Simulation summary

| compound | symmetry | functional | result |
|---|---|---|---|
| Ca2PdCu3As4 | P-4m2 | r2SCAN | As 4p electron count per atom (filled states) 4.1; occupied As 4p band centre relative to E_F -3.72 eV |
| lithiowodginite (LiO₈Ta₃) | - | r2SCAN | E_form -3.04 eV per atom |
| TaNb7 | I4/mmm | r2SCAN | compression modulus 178 GPa |
| CuTe₄Ti₂ | Fd3̄m | r²SCAN+rVV10 | asymmetry parameter of the electric field gradient at Te 0.00 |